Calculated properties

Task: estimate the r²SCAN+rVV10 shifted to the HSE06 gap result for LiInZrBr6 (#163).
Answer: refractive index for 589 nm light polarised normal to the c axis 2.36 and nc(589 nm) 2.47

Task: estimate the DFT (r2SCAN) result for ZrGe (zirconium monogermanide) (#62).
Answer: unscreened Drude plasma energy 2.49 eV, minimum unscreened plasma energy over polarizations 2.41 eV, position of the lowest plasmon resonance 17.72 eV, solar absorptivity of the opaque material 46 %, visible light transmittance of a 10 nm film 27 % and hyperbolic window width 0.00 eV

Task: estimate the DFT (r2SCAN) result for VPt (P4/mmm).
Answer: density of states at the Fermi level 0.64 per eV per atom

Task: estimate the DFT (r2SCAN) result for HfNbGe2Sb2 (P4mm).
Answer: Ge 4p PDOS per atom integrated over occupied states 2.7, mean energy of the filled germanium 4p states measured from the Fermi level -3.68 eV, Sb 5s PDOS per atom integrated over occupied states 1.5, mean energy of the filled antimony 5s states measured from the Fermi level -9.63 eV, Sb 5p PDOS per atom integrated over occupied states 3.3 and mean energy of the filled antimony 5p states measured from the Fermi level -3.25 eV

Task: estimate the r²SCAN+rVV10 result for Hf4TiSe5Te5 (#156) (-1.5% uniaxial deformation along [1-100]).
Answer: lattice parameter along the a axis 3.777 Å, lattice constant c 32.67 Å, crystal density 7.320 g/cm^3, mean NN distance 2.718 Å, shortest center-to-vertex distance in the Se coordination polyhedron 2.557 Å and longest Se bond length in the first coordination shell 2.682 Å

Q: What does r²SCAN+rVV10 give for Mg3O2(TeO3) (#31)?
A: The E_f is -2.30 eV per atom.

Q: What does r²SCAN with HSE06 band edges give for the bismuth vacancy (V_Bi) in Bi10O12(SeO4)3 (#5) (Wyckoff position 4c at (0.24, 0.5, 0.82))?
A: The number of unpaired electrons per defect of charge +1 is 2 and the number of unpaired electrons per defect of charge -3 is 0.00.

Task: estimate the DFT (PBEsol) result for Ru2Pt4CoCu (#21).
Answer: crystal density 16.83 g/cm^3, mean NN distance 2.663 Å, lattice parameter along the a axis 5.374 Å, b-axis lattice constant 7.533 Å, lattice constant c 5.387 Å and Pt-site bond length averaged over the 12 nearest neighbours 2.681 Å